formula  space group  theory  calculated band gap [eV]
La2ScPd3Ga4  P-4m2  r²SCAN  0.00
BaAu2SiSe4  I222  HSE  1.65
Li2SnSiS4  Cm  HSE  2.84
MnNb₃O₈  Cm, monoclinic  HSE  0.65